Computed values

CuC2S2 (P6/mmm)
functional: r2SCAN+rVV10
unit-cell volume (15 atoms): 230.5 Å³
volume per atom: 15.37 Å³

VCrMnSi (F-43m)
functional: DFT-r2SCAN
unit-cell volume: 188.0 Å³
number of atoms in the cell: 16
volume per atom: 11.75 Å³

Si7Ge4Sn3 (Cm)
functional: GFN1-xTB (tight binding)
unit-cell volume (28 atoms): 685.6 Å³
volume per atom: 24.49 Å³

Zr5Al (Cmmm)
functional: DFT-PBEsol
unit-cell volume (Z = 2): 252.3 Å³